| Formula | Space group | Method | Cell volume V [Å³] | Number of atoms in the cell |
|---|---|---|---|---|
| AsTe | P21/c | vdW-DF-cx | 210.3 | 8 |